First-principles data

formula & space group & theory & total magnetic moment per formula unit [μB] \\
\hline
In$_3$Fe & No. 136 & DFT-LDA & 0.00 \\
ScFeZn$_2$O$_5$ & No. 55 & r2SCAN+U & 0.00 \\
Pt$_3$Fe & No. 59 & r2SCAN meta-GGA & 4.5 \\
CoFeB & No. 69 & DFT (PBE) & 2.94 \\